Calculated properties

formula & symmetry & method & density of states at the Fermi energy including spin-orbit interaction [per eV per atom] \\
\hline
La$_{5}$Ru$_{2}$Sb & I4/mcm, tetragonal & r²SCAN & 0.89 \\
Ti$_{2}$AgAu & P4mm, tetragonal & r²SCAN & 0.50 \\